Q: What does r2SCAN give for NiAs-type CrTe(20-21)?
A: The work function is 4.4 eV.

Q: What does PBEsol give for KNa2H2F [Amm2]?
A: The formation energy is -1.0 eV/atom.

Task: estimate the r2SCAN result for Mg4AgZn3 [R-3m].
Answer: wavelength (dip in reflectance) 480 nm and reflectance (dip in reflectance) 79 %

Task: estimate the r²SCAN with spin–orbit coupling result for n-type carriers in InAl2N3 [Cmc21].
Answer: highest power factor over relaxation time (300 K) 2.1 ×10¹⁰ W/(m K² s), highest power factor over relaxation time (600 K) 5.8 ×10¹⁰ W/(m K² s) and highest power factor over relaxation time (900 K) 10 ×10¹⁰ W/(m K² s)

Q: What does r²SCAN+rVV10 give for Fr2Rh3Se4 [Fmmm]?
A: The energy above hull is 0.0 meV/atom, the density is 6.99 g/cm³ and the formation energy with spin-orbit coupling is -0.726 eV/atom.

Q: What does r²SCANh give for HgAl16Sn7O32 [Pm]?
A: The calculated band gap with spin-orbit coupling is 2.47 eV, the density is 4.21 g/cm³ and the energy above competing phases is 145 meV/atom.

Task: estimate the r²SCAN+rVV10 result for Sc3Se4 [R-3m].
Answer: electrons per atom (filled shells, Sc 3d) 1.8, electrons per atom (filled shells, Se 4p) 4.7 and band centre from the Fermi level (filled shells, Se 4p) -4.02 eV

Task: estimate the r2SCAN result for AuCuGa2O4 [P-6m2].
Answer: lowest optical phonon at the zone centre (negative if imaginary) 50.37 cm⁻¹, mean lattice thermal conductivity at 300 K 20.08 W/(m K), lattice thermal conductivity across the c axis at 300 K 19.06 W/(m K), lattice thermal conductivity along the c axis at 300 K 22.12 W/(m K) and mean lattice thermal conductivity at 300 K with a single isotope of each element 20.34 W/(m K)

Q: What does r2SCAN give for Sr2Pd2Pt2P3 [I-4m2] (remark: metallic, and in good metals electrons carry most of the heat)?
A: The bulk over shear modulus is 2.41, the longitudinal sound speed is 4.65 km/s, the transverse sound speed is 2.40 km/s, the mean sound speed is 2.69 km/s, the Debye temperature is 301 K and the minimum lattice thermal conductivity is 0.74 W/(m K).

Task: estimate the r2SCAN result for SrPaF6 [Fm-3m].
Answer: net magnetic moment 0.1 μB/atom

Task: estimate the r2SCAN result for ZnTeO4 [Cmmm].
Answer: formation energy -1.3 eV/atom

Q: What does r2SCAN give for ordered Y2ZnIn0.5Al0.5 [R-3m]?
A: The wavelength (dip in reflectance) is 470 nm and the reflectance (dip in reflectance) is 54 %.